DFT results

Task: estimate the MACE-MPA-0 (machine-learned potential) result for the (0001) surface plane of Ni$_{9}$Pt$_{2}$Mn in No. 164 (6.2 Å thick).
Answer: surface energy σ 1.8 J/m^2

Task: estimate the DFT-r2SCAN result for the (001) surface plane of Au$_{3}$BaGe in No. 129 (a half layer of Ba termination above Au).
Answer: surface energy σ 0.8 J/m^2

Task: estimate the DFT-HSE06 result for the (10$\bar{1}$0) surface plane of IrLa$_{2}$ in No. 164 (14.6 Å thick) (remark: doubtful: it includes the strain energy of another functional's geometry).
Answer: surface energy σ 0.9 J/m^2

Q: What does DFT-r2SCAN give for the (001) surface plane of CdAg$_{2}$GeS$_{4}$ in No. 111 (remark: may be polar)?
A: The surface energy σ is 1.1 J/m^2.

Task: estimate the DFT-r2SCAN result for the (10$\bar{1}$) surface plane of AgGeSbSe$_{3}$ in No. 14.
Answer: surface energy σ 0.1 J/m^2

Task: estimate the DFT-r2SCAN result for the (010) surface of Ge(TeO3)2 in P21/c.
Answer: surface energy σ 0.8 J/m^2

Q: What does DFT-r2SCAN give for the (110) surface of Fe2Al in I41/amd (5.0 Å film)?
A: The surface energy σ is 2.2 J/m^2.

Task: estimate the DFT-r2SCAN result for the (100) surface plane of Al$_{4}$YCa in No. 216.
Answer: surface energy σ 1.2 J/m^2

Task: estimate the DFT-r2SCAN result for the (101) surface of K7NaNb8O16F16 in Pm.
Answer: surface energy σ 0.4 J/m^2

Task: estimate the DFT-r2SCAN result for the (011) surface of Be3Zn3P4 in Pm.
Answer: surface energy σ 0.6 J/m^2

Q: What does DFT-r2SCAN give for the (101) tetragonal DyFe2Ge2 surface in #139 (a half layer of Dy termination above Fe)?
A: The surface energy σ is 1.7 J/m^2.

Task: estimate the DFT-r2SCAN result for the (211) surface plane of CrW$_{3}$ in No. 225.
Answer: surface energy σ 3.6 J/m^2